We ran r²SCAN+U on Sr₄VMoO₈ (C2/m, monoclinic) and found that its logarithmic derivative of the magnetic moment with respect to volume is 0.31 and its hydrostatic bulk modulus is 134 GPa.